{"formula": "HgCdTe2", "sg": "Pmn21", "case": "In on Cd's site, in the growth that favours it most", "xc": "r2SCAN+rVV10 with HSE06 band edges", "defect formation energy of the +1 charge state for E_F at the valence band edge [eV]": -0.43, "defect formation energy of the 0 charge state for E_F at the valence band edge [eV]": 0.28}
{"formula": "La10Sn3P3", "sg": "P-62m, no. 189", "xc": "r²SCAN", "absorption cross section per particle volume (C_abs/V) for a small sphere immersed in water, 400 to 700 nm [μm²/μm³]": 16, "absorption cross section per particle volume (C_abs/V) for a small sphere immersed in water, 700 to 1350 nm [μm²/μm³]": 5.8}
{"formula": "MgInAlO4", "sg": "P4122, no. 91", "case": "300 K", "xc": "r²SCAN", "phonon thermal conductivity (κ_ph) [W/mK]": 19, "lattice thermal conductivity κ_l in the absence of isotopic disorder [W/mK]": 19, "phonon thermal conductivity for a grain size of 100 nm [W/mK]": 9.2, "lattice component of thermal diffusivity [mm²/s]": 6.9, "isochoric heat capacity Cv [MJ/(m³ K)]": 2.76, "heat-capacity-weighted mean anharmonic linewidth relative to frequency (%)": 1.0}
{"formula": "cubic V3Si(100) on top of SiC(100) [F-43m]", "xc": "r2SCAN+rVV10", "shortest nearest-neighbor distance across the interface [Å]": 1.91}
{"formula": "Zr2AlSi", "sg": "Amm2, no. 38", "case": "(110) surface", "xc": "r²SCAN", "E_surf [J/m²]": 1.82}
{"formula": "EuGaSn", "sg": "P63/mmc", "xc": "r²SCAN", "ε′(633 nm)": 8.8, "imaginary dielectric function ε_2(633 nm)": 25}
{"formula": "BaBi15Ti12O48", "sg": "P1", "xc": "r²SCAN", "EFG V_zz (Ba) [×10²¹ V/m²]": -5.97, "η of the EFG at Ba": 0.54, "magnitude of the Ba quadrupole coupling constant [MHz]": 34.1, "highest ν_NQR(Ba) [MHz]": 17.8}
{"formula": "C8H10Br2Cl4N6O2Pd", "sg": "P-1, no. 2", "xc": "r2SCAN+rVV10", "stiffness matrix element C24 [GPa]": -4.0, "stiffness matrix element C25 [GPa]": 0.7, "stiffness matrix element C26 [GPa]": 12.9, "stiffness matrix element C34 [GPa]": -7.0, "stiffness matrix element C35 [GPa]": 2.9, "stiffness matrix element C36 [GPa]": -0.3}